Calculated properties

When monoclinic Cd1 S1 Se1 Sn1 [P2/m, No. 10] (-2.4% biaxial strain parallel to (001)) is calculated with mBJ (remark: doubtful), the extinction coefficient at 589 nm is 1.633.